Calculated properties

formula	space group	case	method	result
LuTlSSe	P-6m2	-	PBEsol	frequency of the lowest Γ-point optical mode (negative values denote imaginary frequencies) 34.21 cm^-1; relative permittivity εr (electronic contribution, averaged over directions) 8.493; zero-frequency electronic refractive index (directional average) 2.914; birefringence (ne − no) 0.150
KLuO2	R-3m	temperature: 600 K	r2SCAN	3rd-order/2nd-order force ratio in percent for thermal displacements with classical statistics 25; % of heat-carrying phonon scattering from 4ph processes 15; off-diagonal contribution to lattice thermal conductivity in percent 5
RbCaMnCl5	C2/c	-	r²SCAN+U+rVV10	depth of the opposite-spin VBM below the overall VBM 0.73 eV; conduction band edge splitting ΔEc between spin channels 0.11 eV
Au3Sn2Bi2	C2/m	-	r²SCAN+rVV10	dNN(Au–Sn) 2.74 Å; dNN(Au–Bi) 2.82 Å
Zr10Ge6C	P-31m	-	r2SCAN	electrical resistivity along the a axis at 300 K 130 μΩ·cm; resistivity ρc at T = 300 K 41 μΩ·cm
δ-strontium metasilicate	-	point defect C_O, 2i site at (0.44, 0.69, 0.86), under the growth conditions most favorable for the defect	r²SCAN with HSE06 band edges	formation energy E_f of the defect with charge +1 for a Fermi level at the top of the valence band 0.81 eV; formation energy E_f of the defect with charge -1 for a Fermi level at the top of the valence band 6.97 eV; formation energy E_f of the defect with charge -2 for a Fermi level at the top of the valence band 10.69 eV
Mg4VN4	P-1	-	r2SCAN	energy above the ground-state hull 53 meV per atom; cohesive energy (E_coh) 4.40 eV/atom; density 3.27 g/cm3
Cs3CaV2O8	C2/m	-	r2SCAN	Ca 3d partial density of states at the Fermi level per eV per Ca atom 0.019; V 3d partial density of states at the Fermi level per eV per V atom 0.010; O 2p partial density of states at the Fermi level per eV per O atom 0.74
diamond cubic elemental silicon	-	point defect Pd_Si	HSE06	total magnetization for charge state q = +2 0 μB; total magnetization for charge state q = +1 1 μB
C12H7Cl3 (trichlorobiphenyl)	Cc	-	r²SCAN+rVV10	dNN(C–H) 1.08 Å; shortest C–C bond length 1.38 Å; dNN(C–Cl) 1.73 Å
Ba2SrZr3O9	P3m1	-	PBEsol	calculated band gap Eg 3.22 eV
Cs2AgHgBr5	Cmc21	-	r²SCAN+rVV10	dNN(Ag–Br) 2.59 Å; dNN(Hg–Br) 2.64 Å; dNN(Cs–Br) 3.50 Å
P63/mmc Sc2O2S(0001) on F-43m InP(100)	-	-	r²SCAN+rVV10	work of separation (WoS) 0.44 J/m²; shortest distance across the interface 2.30 Å; interfacial dipole -0.56 eV
Ca2IrGa2	C2/m	-	r2SCAN	stiffness matrix element C11 78.3 GPa; stiffness matrix element C12 45.6 GPa; stiffness matrix element C13 27.6 GPa; stiffness matrix element C22 104 GPa; stiffness matrix element C23 46.8 GPa; stiffness matrix element C33 115 GPa
Ta2Nb5Pt	I4/mmm	-	r2SCAN	stiffness matrix element C11 297 GPa; stiffness matrix element C12 163 GPa; stiffness matrix element C13 153 GPa; stiffness matrix element C33 292 GPa; stiffness matrix element C44 75.4 GPa; stiffness matrix element C66 82.2 GPa
AgTe5	Cmcm	-	r²SCAN+D4	energy barrier for interlayer sliding 7.85 meV Å⁻²
LaFe4Ga8	I4/mmm	-	r2SCAN	bulk modulus B0 99 GPa
P-3m1 La2O3(0001) on Fm-3m ThO2(111)	-	-	r²SCAN+rVV10 with HSE06 band edges	VBO (La2O3 − ThO2) -0.163 eV; CBO (La2O3 − ThO2) -0.920 eV
Ce4UO8S2	R-3m	-	r²SCAN+rVV10	U 5f PDOS per atom integrated over occupied states 2.5; band center ε_5f − EF of occupied U states -2.82 eV; O 2p PDOS per atom integrated over occupied states 4.6; band center ε_2p − EF of occupied O states -4.27 eV; S 3p PDOS per atom integrated over occupied states 4.3; band center ε_3p − EF of occupied S states -1.80 eV
SrLaAgTe2S	Cmcm	-	r²SCAN+rVV10	energy above the ground-state hull 58 meV per atom; cohesive energy (E_coh) 4.52 eV/atom; density 5.88 g/cm3; formation energy per atom including spin-orbit coupling -1.615 eV/atom
Sr2Ag2IrO6	C2/m	-	r²SCAN shifted to the HSE06 gap	n∞ 2.26; ε∞ 5.09; optical constant n at 589 nm 2.59; optical anisotropy Δn in the long-wavelength limit 0.172; birefringence value (Δn) at λ = 589 nm 0.525; photon energy at which the direct absorption coefficient reaches 1 μm⁻¹ 1.78 eV
Cd3V4(PO4)6	P-1	-	r²SCAN+U	heat of formation -2.43 eV/atom
Cu2VTe2S2	Cmm2	-	r²SCAN+D3(BJ)	volume per atom 23.6 Å3/atom
TiVRhIn	F-43m	-	r2SCAN	average Bader volume per Ti atom 10.9 Å³; average Bader volume per V atom 13.2 Å³; average Bader volume per Rh atom 22.0 Å³; average Bader volume per In atom 18.0 Å³